Tl3Mn2Cl2F5 (I4/mmm) was studied in r²SCAN+U+rVV10, where its manganese electric field gradient (V_zz) equals -0.35 ×10²¹ V/m², its Mn-site field-gradient asymmetry parameter equals 0.00, its size of the Mn NMR quadrupolar coupling C_Q equals 2.78 MHz, its highest nuclear quadrupole resonance frequency of manganese equals 0.833 MHz, its chlorine electric field gradient (V_zz) equals 3.72 ×10²¹ V/m² and its Cl-site field-gradient asymmetry parameter equals 0.00.

Within r²SCAN, Pd5InBi2 (I4/mmm) is found to have an indium electric field gradient (V_zz) of 7.43 ×10²¹ V/m², an In-site field-gradient asymmetry parameter of 0.00, a size of the In NMR quadrupolar coupling C_Q of 139 MHz, a highest nuclear quadrupole resonance frequency of indium of 23.1 MHz, a bismuth electric field gradient (V_zz) of -11.3 ×10²¹ V/m² and a Bi-site field-gradient asymmetry parameter of 0.00.

monoclinic Pa8LiS17 (C2/m) was studied in r²SCAN, where its lithium electric field gradient (V_zz) equals -0.05 ×10²¹ V/m², its Li-site field-gradient asymmetry parameter equals 0.31, its size of the Li NMR quadrupolar coupling C_Q equals 0.047 MHz and its highest nuclear quadrupole resonance frequency of lithium equals 0.024 MHz.

tetragonal AgIrZr4 (P4/mmm) was studied in r²SCAN, where its silver electric field gradient (V_zz) equals -5.52 ×10²¹ V/m² and its Ag-site field-gradient asymmetry parameter equals 0.00.

Zr3Ir2CuGa2Al (Amm2) was studied in r²SCAN, where its copper electric field gradient (V_zz) equals 3.38 ×10²¹ V/m², its Cu-site field-gradient asymmetry parameter equals 0.17, its size of the Cu NMR quadrupolar coupling C_Q equals 18.0 MHz, its highest nuclear quadrupole resonance frequency of copper equals 9.04 MHz, its gallium electric field gradient (V_zz) equals -5.10 ×10²¹ V/m² and its Ga-site field-gradient asymmetry parameter equals 0.87.

Within r²SCAN, K3Ag4F12 (Im-3) is found to have a fluorine electric field gradient (V_zz) of 18.0 ×10²¹ V/m² and a F-site field-gradient asymmetry parameter of 0.05.

Within r²SCAN, orthorhombic CrTaHf (Imma) is found to have a hafnium electric field gradient (V_zz) of -6.99 ×10²¹ V/m², a Hf-site field-gradient asymmetry parameter of 0.82, a size of the Hf NMR quadrupolar coupling C_Q of 569 MHz, a highest nuclear quadrupole resonance frequency of hafnium of 113 MHz, a tantalum electric field gradient (V_zz) of -7.98 ×10²¹ V/m² and a Ta-site field-gradient asymmetry parameter of 0.97.

Within r²SCAN+rVV10, monoclinic ScKSiSe4 (P2_1/m) is found to have a potassium electric field gradient (V_zz) of 0.82 ×10²¹ V/m², a K-site field-gradient asymmetry parameter of 0.70, a size of the K NMR quadrupolar coupling C_Q of 1.20 MHz, a highest nuclear quadrupole resonance frequency of potassium of 0.648 MHz, a scandium electric field gradient (V_zz) of -3.00 ×10²¹ V/m² and a Sc-site field-gradient asymmetry parameter of 0.87.